Computed values

We ran HSE06+BSE on monoclinic SrZrAsPO8 [Cm, No. 8] and found that its binding energy Eb of the lowest-energy direct exciton is 1.064 eV, its excitation energy of the lowest-lying bright excitonic state is 4.625 eV and its RI at 589 nm (incl. excitons) is 1.834.

We ran HSE06+BSE on orthorhombic BaZrF6 [Cmme, No. 67] and found that its binding energy Eb of the lowest-energy direct exciton is 2.405 eV, its excitation energy of the lowest-lying bright excitonic state is 6.778 eV and its RI at 589 nm (incl. excitons) is 1.636.

We ran HSE06+BSE on n-butane (C4H10) (under 4 GPa pressure) and found that its binding energy Eb of the lowest-energy direct exciton is 1.600 eV, its excitation energy of the lowest-lying bright excitonic state is 8.086 eV and its RI at 589 nm (incl. excitons) is 1.729.

We ran HSE06+BSE on γ-glycine (C2H5NO2) and found that its binding energy Eb of the lowest-energy direct exciton is 3.398 eV, its excitation energy of the lowest-lying bright excitonic state is 5.940 eV and its RI at 589 nm (incl. excitons) is 1.662.

When cubic Cs2SiH6 [Fm-3m, No. 225] (under uniaxial strain of +2% in the [001] direction) is calculated with HSE06+BSE, the binding energy Eb of the lowest-energy direct exciton is 0.777 eV and the RI at 589 nm (incl. excitons) is 1.944.

When rhombohedral Pb2HfSnO6 [R3, No. 146] is calculated with HSE06+BSE, the binding energy Eb of the lowest-energy direct exciton is 0.604 eV, the excitation energy of the lowest-lying bright excitonic state is 3.890 eV and the RI at 589 nm (incl. excitons) is 2.257.

When GeH3Cl [Cmc21] (on the lattice of SiH3Cl) is calculated with HSE06+BSE, the binding energy Eb of the lowest-energy direct exciton is 1.526 eV, the excitation energy of the lowest-lying bright excitonic state is 4.731 eV and the RI at 589 nm (incl. excitons) is 1.789.

When rhombohedral CsLi2BiBr6 [R-3, No. 148] is calculated with HSE06+BSE, the binding energy Eb of the lowest-energy direct exciton is 0.923 eV, the excitation energy of the lowest-lying bright excitonic state is 3.556 eV and the RI at 589 nm (incl. excitons) is 2.080.

When monoclinic FrAgSnCl2F4 [C2, No. 5] (-0.8% (001) biaxial strain) is calculated with HSE06+BSE, the binding energy Eb of the lowest-energy direct exciton is 1.989 eV.

When TiO2-II [Pbcn] is calculated with HSE06+BSE, the binding energy Eb of the lowest-energy direct exciton is 0.420 eV, the excitation energy of the lowest-lying bright excitonic state is 3.748 eV, the strong-absorption edge at α = 10 × 10⁴ cm⁻¹ is 3.591 eV, the reflectance (589 nm) is 20.87 % and the 589 nm refractive index is 2.682. In the lab, TiO2 (phase not stated) shows a refractive index of 2.58. In the lab, TiO2 (rutile, P42/mnm) shows an exciton binding energy of 4 meV.

We ran HSE06+BSE on monoclinic C14H24Ge2 [C2/m, No. 12] and found that its binding energy Eb of the lowest-energy direct exciton is 2.432 eV and its RI at 589 nm (incl. excitons) is 1.759.

When CGa4Cl6O [R3m] (at 1 GPa) is calculated with G0W0+BSE, the binding energy Eb of the lowest-energy direct exciton is 1.096 eV, the excitation energy of the lowest-lying bright excitonic state is 3.917 eV and the RI at 589 nm (incl. excitons) is 2.022.

We ran HSE06+BSE on monoclinic RbHS [P21/m, No. 11] (lattice parameters set to KHS values) and found that its binding energy Eb of the lowest-energy direct exciton is 0.730 eV, its excitation energy of the lowest-lying bright excitonic state is 3.876 eV and its RI at 589 nm (incl. excitons) is 1.924.

When monoclinic CaGaF5 [C2/m, No. 12] is calculated with HSE06+BSE, the binding energy Eb of the lowest-energy direct exciton is 2.164 eV, the excitation energy of the lowest-lying bright excitonic state is 6.569 eV and the RI at 589 nm (incl. excitons) is 1.448.

We ran G0W0+BSE on LiAgCrO4 [I-4] (+2.4% uniaxial strain along [001]) and found that its binding energy Eb of the lowest-energy direct exciton is 1.469 eV, its excitation energy of the lowest-lying bright excitonic state is 3.300 eV, its strong-absorption edge at α = 10 × 10⁴ cm⁻¹ is 3.404 eV, its reflectance (589 nm) is 10.07 % and its 589 nm refractive index is 1.930.

We ran HSE06+BSE on rhombohedral Sr2CuO2I [R-3m, No. 166] and found that its binding energy Eb of the lowest-energy direct exciton is 1.433 eV, its excitation energy of the lowest-lying bright excitonic state is 2.981 eV and its RI at 589 nm (incl. excitons) is 2.058.

When trigonal RbCdSbCl6 [P312, No. 149] is calculated with HSE06+BSE, the binding energy Eb of the lowest-energy direct exciton is 1.027 eV, the excitation energy of the lowest-lying bright excitonic state is 3.366 eV and the RI at 589 nm (incl. excitons) is 2.047.

When CaO is calculated with HSE06+BSE, the binding energy Eb of the lowest-energy direct exciton is 0.482 eV, the excitation energy of the lowest-lying bright excitonic state is 5.150 eV and the RI at 589 nm (incl. excitons) is 2.024. In the lab, CaO (Fm-3m) shows a refractive index of 1.84 (lime, cubic, at 589 nm).

We ran HSE06+BSE on monoclinic Li5SbO5 [C2/m, No. 12] and found that its binding energy Eb of the lowest-energy direct exciton is 1.143 eV and its RI at 589 nm (incl. excitons) is 1.852.

When tetragonal LuScTa2O8 [I-4m2, No. 119] is calculated with HSE06+BSE (remark: doubtful), the binding energy Eb of the lowest-energy direct exciton is 0.536 eV, the excitation energy of the lowest-lying bright excitonic state is 5.213 eV and the RI at 589 nm (incl. excitons) is 2.096.

We ran G0W0+BSE on rhombohedral CuNbO3 [R-3, No. 148] and found that its binding energy Eb of the lowest-energy direct exciton is 0.287 eV, its excitation energy of the lowest-lying bright excitonic state is 2.067 eV and its strong-absorption edge at α = 10 × 10⁴ cm⁻¹ is 1.962 eV.

When monoclinic C8H10N2 [P21/c, No. 14] (under 4 GPa pressure) is calculated with G0W0+BSE, the binding energy Eb of the lowest-energy direct exciton is 1.820 eV, the excitation energy of the lowest-lying bright excitonic state is 6.904 eV and the RI at 589 nm (incl. excitons) is 1.718.

When orthorhombic ZnLiVO4 [Cmcm, No. 63] (under 5 GPa pressure) is calculated with HSE06+BSE, the binding energy Eb of the lowest-energy direct exciton is 0.999 eV, the excitation energy of the lowest-lying bright excitonic state is 3.842 eV and the RI at 589 nm (incl. excitons) is 2.167.

We ran HSE06+BSE on CsRbGe2F6 [Pm] (on the lattice of CsKGe2F6) and found that its binding energy Eb of the lowest-energy direct exciton is 1.667 eV, its excitation energy of the lowest-lying bright excitonic state is 3.241 eV and its RI at 589 nm (incl. excitons) is 1.774.

When trigonal Li2AgF3 [P-3m1, No. 164] (under 4.5 GPa pressure) is calculated with HSE06+BSE, the binding energy Eb of the lowest-energy direct exciton is 1.759 eV and the excitation energy of the lowest-lying bright excitonic state is 3.457 eV.

We ran HSE06+BSE on triclinic CH7Ga3O [P-1, No. 2] and found that its binding energy Eb of the lowest-energy direct exciton is 1.025 eV, its excitation energy of the lowest-lying bright excitonic state is 2.884 eV and its RI at 589 nm (incl. excitons) is 2.248.

When tetragonal CsNa2SbS4 [I-42m, No. 121] is calculated with HSE06+BSE, the binding energy Eb of the lowest-energy direct exciton is 1.350 eV and the excitation energy of the lowest-lying bright excitonic state is 2.729 eV.

We ran HSE06+BSE on rhombohedral Ba2LaTaO6 [R-3, No. 148] (remark: doubtful) and found that its binding energy Eb of the lowest-energy direct exciton is 0.670 eV, its excitation energy of the lowest-lying bright excitonic state is 4.792 eV and its RI at 589 nm (incl. excitons) is 2.193.

We ran HSE06+BSE on triclinic CsSiS3 [P-1, No. 2] and found that its binding energy Eb of the lowest-energy direct exciton is 0.785 eV and its RI at 589 nm (incl. excitons) is 2.342.

When monoclinic AsFCl2 [Cm, No. 8] (under 1 GPa pressure) is calculated with HSE06+BSE, the binding energy Eb of the lowest-energy direct exciton is 0.676 eV, the excitation energy of the lowest-lying bright excitonic state is 3.807 eV and the RI at 589 nm (incl. excitons) is 2.113.

We ran HSE06+BSE on CsO2Cl [Cmcm] and found that its binding energy Eb of the lowest-energy direct exciton is 3.329 eV.

When orthorhombic Mg2BiPO6 [Cmcm, No. 63] is calculated with HSE06+BSE, the binding energy Eb of the lowest-energy direct exciton is 1.062 eV, the excitation energy of the lowest-lying bright excitonic state is 4.050 eV and the RI at 589 nm (incl. excitons) is 1.994.